Computed values

When tetragonal Cs4AmO5 in I4, No. 79 is calculated with DFT-r2SCAN, the ab-plane hole mass is 10 mₑ and the hole effective mass along the c axis is 29 mₑ.

When V2O3F in C2 is calculated with r²SCAN+U, the hole effective mass along the c axis is 4.9 mₑ, the hole effective mass perpendicular to the bc plane is 11 mₑ and the m*h,b is 25 mₑ.

We ran r²SCAN+rVV10 on hexagonal BaCaAs2 in P-62m, No. 189 and found that its ab-plane hole mass is 0.92 mₑ and its hole effective mass along the c axis is 0.51 mₑ.

When PbCu2O2 in C2/c is calculated with DFT-r2SCAN, the mh at 8° to the (001) plane normal is 1.2 mₑ, the hole effective mass at 8° from the a axis is 3.3 mₑ and the m*h,b is 5.1 mₑ.

We ran r²SCAN+rVV10 on triclinic C13H14N2O2 in P-1, No. 2 and found that its hole effective mass at 2° from the a axis is 3.2 mₑ and its hole effective mass at 9° from the c axis is 13 mₑ.

We ran r²SCAN+rVV10 on triclinic C10H8Cl2Cu2N2 in P-1, No. 2 and found that its effective hole mass 6° away from the [11−1] direction is 45 mₑ.

We ran r²SCAN+rVV10 on orthorhombic RbLa2AgS4 in Cmcm, No. 63 and found that its hole effective mass along [100] is 0.55 mₑ, its hole effective mass along the c axis is 2.4 mₑ and its m*h,b is 14 mₑ.

We ran DFT-r2SCAN on monoclinic CsRbCN2 in Cm, No. 8 and found that its m*h,b is 0.93 mₑ, its mh at 18° to the (001) plane normal is 3.9 mₑ and its hole effective mass at 18° from the a axis is 22 mₑ.

When trigonal Rb2Pb2BiSb in P3m1, No. 156 is calculated with r²SCAN+rVV10, the ab-plane hole mass is 0.40 mₑ and the hole effective mass along the c axis is 0.28 mₑ.

When LiSrAlF6 in P21/c is calculated with DFT-r2SCAN, the hole effective mass at 19° from the c axis is 12 mₑ and the m*h,b is 24 mₑ.

We ran DFT-r2SCAN on monoclinic RaBi2F8 in C2/m, No. 12 and found that its hole effective mass at 13° from the c axis is 1.0 mₑ, its effective hole mass along a direction tilted 13° from the normal to the b–c plane is 2.2 mₑ and its m*h,b is 2.9 mₑ.

When triclinic CaB4O6F2 in P-1, No. 2 is calculated with DFT-r2SCAN, the effective mass of holes in the [110] direction is 5.0 mₑ.